| compound | space group | case | theory | result |
|---|---|---|---|---|
| paulmooreite (Pb₂As₂O₅) | - | - | DFT (r2SCAN) | F_vib(50 K) 52 meV atom⁻¹; F_vib(100 K) 48 meV atom⁻¹; F_vib(200 K) 31 meV atom⁻¹; F_vib(298 K) 5 meV atom⁻¹; F_vib(600 K) -111 meV atom⁻¹; F_vib(1000 K) -322 meV atom⁻¹ |
| Ba₃Sb₂O₈ | R-3m | (0001) biaxial strain, ε = +2.4% | DFT (LDA) | total energy per atom referenced to zero strain 5.578 meV atom⁻¹; direction-averaged in-plane stress σ_ip (positive for tension) 2.362 GPa |
| ScHfFe₂ | P4/mmm | - | DFT (r2SCAN) | minimum hafnium–iron bond distance d_min 2.70 Å; minimum scandium–iron bond distance d_min 2.84 Å |
| C₈H₇BrClNO | P2₁/c | - | r2SCAN+rVV10 | conduction-band effective mass 3.40 m₀ |
| CrSbSe₄ | C2/m | T/K = 300 | r2SCAN+rVV10 | cubic anharmonic force as a percentage of the harmonic force at classical thermal displacements 18; percentage contribution of four-phonon processes to the scattering of heat-carrying phonons 5; wave-like tunneling share of κ_L in percent 0.00 |
| Ca₂AgAu₄Zn₃ | P-4m2 | - | DFT (r2SCAN) | main component V_zz of the EFG tensor at Ca 1.39 ×10²¹ V/m²; EFG asymmetry (Ca) 0.20; Ca NQCC (absolute value) 1.37 MHz; position of the highest-frequency peak in the calcium NQR spectrum 0.292 MHz; main component V_zz of the EFG tensor at Ag -0.49 ×10²¹ V/m²; EFG asymmetry (Ag) 0.00 |
| Bi₃Al₅S₁₂ | Ia-3d | - | DFT (r2SCAN) | minimum aluminum–sulfur bond distance d_min 2.25 Å; minimum bismuth–sulfur bond distance d_min 2.91 Å |
| BaAu₂F₈ | I422 | - | DFT (r2SCAN) | specific heat c_v at 298 K 0.341 J/(g K) |